First-principles data

FeCo3B4 [Pm], -0.75% axial strain in the [010] direction; PBEsol+DMFT; Sommerfeld coefficient γ: 30.424 mJ/(mol K²)
PdZn3 [Pmmn]; DFT-r2SCAN; formation energy relative to the convex hull: 12 meV/atom; cohesive energy of the solid: 2.49 eV per atom; density of states at the Fermi level: 0.24 per eV per atom; bare Sommerfeld coefficient: 2.28 mJ/(mol K²); ρ_calc: 9.06 g/cm³